DFT results

DFT-r2SCAN predicts that Li3Nb4O12 [#1] (remark: has imaginary modes; may be too low, without LO-TO splitting) has a highest lattice vibrational frequency of 924 cm⁻¹.

DFT-r2SCAN gives La(SeO3)2 [#15] (remark: has imaginary modes; may be too low, without LO-TO splitting) a highest lattice vibrational frequency of 821 cm⁻¹.

DFT-r2SCAN gives ordered MgSe0.5S0.5 [#166] a highest lattice vibrational frequency of 374 cm⁻¹, a highest zone-center longitudinal optical phonon frequency of 367 cm⁻¹, a centroid of the phonon DOS of 195 cm⁻¹, a Debye temperature from the mean phonon frequency of 374 K, a widest gap in the phonon density of states of 0 cm⁻¹ and a zero-point energy of 36.3 meV per atom.

DFT-r2SCAN gives Cu2MgF6 [Pnnm] a highest lattice vibrational frequency of 616 cm⁻¹, a highest zone-center longitudinal optical phonon frequency of 616 cm⁻¹, a centroid of the phonon DOS of 284 cm⁻¹, a Debye temperature from the mean phonon frequency of 545 K, a widest gap in the phonon density of states of 0 cm⁻¹ and a zero-point energy of 52.9 meV per atom.